Cs2LiSbBr6 (Fm-3m, No. 225)
functional: PBE0
calculated band-gap energy: 3.7 eV

K6ZnBi5 (Pmmn, No. 59)
functional: HSE06 hybrid DFT
calculated band-gap energy: 0.0 eV